DFT results

Calculations on rhombohedral LaAgPoS (R-3m) with HSE06 yield a computed minimum direct energy gap of 2.02 eV, a computed electronic band gap Eg with SOC included of 1.22 eV and a computed direct gap Eg,dir with spin-orbit coupling included of 1.42 eV.
Calculations on tetragonal NaBaUO4 (sodium barium uranium oxide) (I4mm) with HSE06 yield a computed minimum direct energy gap of 3.65 eV.